We ran r²SCAN on orthorhombic HfAs (Cmcm) and found that its net magnetization is 0.0 Bohr magnetons per atom.
When monoclinic LaAgZnTeO6 (P21) is calculated with r²SCAN, the net magnetization is 0.0 Bohr magnetons per atom.
When orthorhombic Ba4GaO (Pmn21) is calculated with r²SCAN, the net magnetization is 0.2 Bohr magnetons per atom.
We ran r2SCAN+D4 on rhombohedral BiScTe3 (R3m) and found that its net magnetization is 0.0 Bohr magnetons per atom.
We ran r2SCAN+rVV10 on ScCr2As2 (P-3m1) and found that its net magnetization is 0.0 Bohr magnetons per atom.
We ran r²SCAN on AgVMoO5(TeO3) (P21/c) and found that its net magnetization is 0.0 Bohr magnetons per atom.
We ran r²SCAN on orthorhombic GdAlO3 (Imma) and found that its net magnetization is 0.0 Bohr magnetons per atom.
When trigonal KMnVF6 (P312) is calculated with HLE16, the net magnetization is 0.8 Bohr magnetons per atom.
When Sr2FeZnO6 (Fm-3m) (at 3 GPa) is calculated with SCAN, the net magnetization is 0.4 Bohr magnetons per atom.
We ran r2SCAN+U+rVV10 on triclinic (NH4)2Mn(H2P2O7)2·2H2O (P-1) and found that its net magnetization is 0.1 Bohr magnetons per atom.
When orthorhombic GeIrSe (Pbca) is calculated with r2SCAN+rVV10, the net magnetization is 0.0 Bohr magnetons per atom.
When tetragonal TiSnO4 (P-421m) is calculated with HSE, the net magnetization is 0.0 Bohr magnetons per atom.
We ran r2SCAN+U+rVV10 on tetragonal Rb2VCl4 (I4/mmm) and found that its net magnetization is 0.0 Bohr magnetons per atom.
We ran r2SCAN+D3 on rock-salt VN (Fm-3m) (remark: in its own antiferromagnetic order) and found that its net magnetization is 0.0 Bohr magnetons per atom.
We ran WC on cubic MoBr3 (Pm-3m) (remark: not the ground state; doubtful: the result may owe much to the strain of another method's geometry) and found that its net magnetization is 0.6 Bohr magnetons per atom.
We ran r²SCAN on MgZr2Ir9 (P4/mmm) and found that its net magnetization is 0.0 Bohr magnetons per atom.
We ran r2SCAN+rVV10 on C13H14Co (Pc) and found that its net magnetization is 0.0 Bohr magnetons per atom.
We ran GGA-PBEsol on rhombohedral LiMgB2H (R3m) and found that its net magnetization is 0.0 Bohr magnetons per atom.
We ran r²SCAN on tetragonal Y2Ni3MnGe4 (P-4m2) and found that its net magnetization is 0.4 Bohr magnetons per atom.
When orthorhombic Mn2NiAu3 (Cmmm) is calculated with GGA-PBEsol, the net magnetization is 0.0 Bohr magnetons per atom.
When W2ReBe4B4 (I4/mmm) is calculated with r²SCAN, the net magnetization is 0.0 Bohr magnetons per atom.
We ran LDA (VWN) on WVS3Se (P3m1) and found that its net magnetization is 0.1 Bohr magnetons per atom.
When monoclinic MnCoPd2Ni6 (C2) is calculated with r²SCAN, the net magnetization is 1.1 Bohr magnetons per atom.
When monoclinic PbOsBr6 (C2/c) is calculated with r2SCAN+rVV10, the net magnetization is 0.0 Bohr magnetons per atom.
When hexagonal Sc6CoSb2 (P-62m) is calculated with GGA-PBEsol, the net magnetization is 0.0 Bohr magnetons per atom.
When orthorhombic CrMnCoGa (Imm2) is calculated with r²SCAN, the net magnetization is 0.0 Bohr magnetons per atom.
We ran r²SCAN on rhombohedral Sc2RuZn3 (R-3m) and found that its net magnetization is 0.0 Bohr magnetons per atom.
When tetragonal ZrMn4Ni15 (P4/mmm) is calculated with r²SCAN, the net magnetization is 1.1 Bohr magnetons per atom.
When tetragonal Mn3Pd4Ga (I4/mmm) is calculated with r²SCAN, the net magnetization is 0.6 Bohr magnetons per atom.
When LaAg(CO3)2 (Pmc21) is calculated with PBE0, the net magnetization is 0.0 Bohr magnetons per atom.
We ran optB86b-vdW on MgGaAl4 (Cmcm) and found that its net magnetization is 0.0 Bohr magnetons per atom.
We ran r²SCAN on monoclinic Cr5Ge (C2/m) and found that its net magnetization is 0.0 Bohr magnetons per atom.